DFT results

We ran r2SCAN on BaSrMg2Si2 (No. 99) (T = 600 K) and found that its frequency below which phonons contribute 50% of κL in 100 nm grains is 53 cm⁻¹ and its frequency below which phonons contribute 90% of κL in 100 nm grains is 179 cm⁻¹.
When calcium tantalum oxynitride (CaTaO2N) (No. 26) (T = 300 K) is calculated with r2SCAN, the frequency below which phonons contribute 50% of κL in 100 nm grains is 82 cm⁻¹ and the frequency below which phonons contribute 90% of κL in 100 nm grains is 427 cm⁻¹.
When CuCoGaF6 (No. 163) (T = 300 K) is calculated with r2SCAN+U, the frequency below which phonons contribute 50% of κL in 100 nm grains is 60 cm⁻¹ and the frequency below which phonons contribute 90% of κL in 100 nm grains is 259 cm⁻¹.